DFT results

With r2SCAN, we obtain for Pb [Fm-3m] an energy below which phonons contribute half of the electrical resistivity at 77 K of 4.6 meV.
With r2SCAN, we obtain for Nb3Ru5B2 [P4/mbm] an energy below which phonons contribute half of the electrical resistivity at 77 K of 12 meV.